Computed values

With r2SCAN+rVV10, we obtain for Ge1 O7 Ta2 in C2/c a density of 8.32 g cm⁻³, an E_compound − E_competing phases of 45 meV/atom and an atomisation energy per atom of 6.79 eV atom⁻¹. With r2SCAN+rVV10, we obtain for Ag1 As1 Se3 in P21/c a density of 5.29 g cm⁻³, an E_compound − E_competing phases of 30 meV/atom and an atomisation energy per atom of 2.96 eV atom⁻¹. With DFT-r2SCAN, we obtain for Y2ZrN3 in P-3m1 an E_form of -1.97 eV atom⁻¹. With r2SCAN+rVV10, we obtain for Au1 K1 S1 in Cmcm (T/K = 300) a cubic force at classical thermal amplitudes (% of harmonic) of 24, a percentage share of four-phonon interactions in the scattering of heat-conducting phonons of 19 and a wave-like tunneling share of κL in percent of 6.